Calculated properties

## MgV2I6 (C2/m)
r2SCAN+U+rVV10 results
average Bader volume of Mg: 6.4 Å^3
average Bader volume of V: 13.4 Å^3
average Bader volume of I: 44.3 Å^3

## FeVMoO7 (P-1)
r2SCAN+U results
average Bader volume of Fe: 7.5 Å^3
average Bader volume of V: 7.5 Å^3
average Bader volume of Mo: 11.0 Å^3
average Bader volume of O: 16.4 Å^3